TiPdIn2 (P4/mmm)
functional: r2SCAN meta-GGA
interband part of Im ε(ω) at a photon energy of 3 eV: 17
interband part of Im ε(ω) at a photon energy of 5 eV: 8.3

intermetallic Ag6AuGa (P4/mmm, tetragonal)
functional: r2SCAN meta-GGA
interband part of Im ε(ω) at a photon energy of 3 eV: 1.9
interband part of Im ε(ω) at a photon energy of 5 eV: 3.9

La3Rh2Ga4 (C2/m)
functional: r2SCAN meta-GGA
interband part of Im ε(ω) at a photon energy of 0.5 eV: 58
interband part of Im ε(ω) at a photon energy of 0.75 eV: 49
interband part of Im ε(ω) at a photon energy of 1 eV: 39
interband part of Im ε(ω) at a photon energy of 1.25 eV: 30
interband part of Im ε(ω) at a photon energy of 1.5 eV: 28
interband part of Im ε(ω) at a photon energy of 2 eV: 17

ordered BaMg0.5Zn1.5Al2 (P-4m2, tetragonal)
functional: r2SCAN meta-GGA
interband part of Im ε(ω) at a photon energy of 3 eV: 14
interband part of Im ε(ω) at a photon energy of 5 eV: 4.1